Computed values

Calculations on the (100) surface of MoCr3Rh4 (space group I4/mmm) (3.7 Å film) with PBEsol+SOC (remark: not the ground state; doubtful) yield a work function φ of 4.78 eV. With r²SCAN, we obtain for the (001) surface of MnNi2 (space group I41/amd) (10.8 Å film) a work function φ of 4.54 eV. With r²SCAN, we obtain for the (100) surface of Ti2Ta2C3 (space group C2/m) (ending in half a plane of C over Ta) a work function φ of 5.15 eV. With r²SCAN, we obtain for Sc₂O(111) (space group Fd3̄m, #227) a work function φ of 3.67 eV. With r2SCAN+rVV10, we obtain for Mg₆GeSb(102) (space group P4/nmm, #129) a work function φ of 3.00 eV. Calculations on the (01-15) surface of Hf3TiN4 (space group R-3m) with r²SCAN yield a work function φ of 3.03 eV. Calculations on Nb₅GaSn₂(100) (space group I4/mcm, #140) with r2SCAN+rVV10 yield a work function φ of 4.39 eV. Calculations on the (10-10) surface of Hf3Cu4Si2 (space group P-62m) (ending in HfCu2 over Cu) with r²SCAN yield a work function φ of 3.76 eV. Calculations on L21 Fe₂TiGa(311) with r²SCAN yield a work function φ of 3.82 eV. Calculations on Hf₂MnFe₃(011̄2) (space group R3̄m, #166) (outermost layer Hf, subsurface 2 Fe) with r²SCAN yield a work function φ of 3.54 eV. Calculations on LaAu₂AgAl₂(101̄0) (space group P3̄m1, #164) (11.5 Å thin film) with rev-vdW-DF2 yield a work function φ of 4.51 eV. With r²SCAN, we obtain for Sc₄Ag₂ZnGa(112̄0) (space group R3̄m, #166) (7.1 Å thin film) a work function φ of 3.90 eV.